## Ba₂Ni₉B₆ (space group R3̄c, No. 167)
r2SCAN results
flat-surface solar absorptance: 48 %
quasi-static Q_LSPR (−ε_1/ε_2) at 800 nm: 0.00
reflectance at 800 nm: 53 %
visible light transmittance of a film 10 nm thick: 30 %
difference in reflectivity between polarization directions at a wavelength of 800 nm: 11 points
middle principal plasma frequency normalised by the highest: 0.70

## BaLaAgBr₆ (space group P6̄, No. 174)
r2SCAN+rVV10 results
ΔH_f: -1.95 eV/atom

## ZrTi₂S₆ (space group C2/m, No. 12)
HSE06 results
calculated direct gap E_g^dir: 1.15 eV

## ZrTi₃N₄ (space group Cmmm, No. 65), substitutional phosphorus on the nitrogen site (next to 5 Ti and 1 Zr), site fraction 1/16
LDA results
density of states N(E) averaged over approximately E_F ± 0.4 eV: 0.425 states/eV per atom

## BaSnF4 (space group P4/nmm), sheet, 1 layer
PBE+D3(BJ) results
energy of cleavage: 0.27 J/m2

## La₆CoBi₂ (space group P4/mnc, No. 128)
r2SCAN results
crystal density: 7.64 g/cm³
atomization energy per atom: 4.21 eV/atom
DOS at E_F: 0.71 per eV per atom

## ThPd2 (space group I4/mmm)
PBEsol results
logarithmic average phonon frequency ω_log: 10.8 meV
product λ⟨ω²⟩ of EPC constant and mean square phonon frequency: 25 meV²

## Ra₄AcSbPo₄ (space group I4/m, No. 87)
r2SCAN+rVV10 results
crystal density: 7.35 g/cm³
energy above the convex hull of competing phases: 67 meV/atom
atomization energy per atom: 3.95 eV/atom

## CaYOF3 (space group P4/nmm)
r2SCAN results
r2SCAN high-frequency relative permittivity: 2.69

## Fe₃CoB₄ (space group Pm, No. 6)
PBE results
total magnetic moment per atom: 0.00 μB/atom

## Pd (space group Fm-3m)
r2SCAN results
remark: doubtful
bulk resistivity at room temperature: 9.7 μΩ-cm
experimental value: resistivity = 10.8 μΩ cm (293 K)

## NaNiSb₂ (space group P3̄m1, No. 164)
r2SCAN results
total magnetic moment per atom: 0.00 μB/atom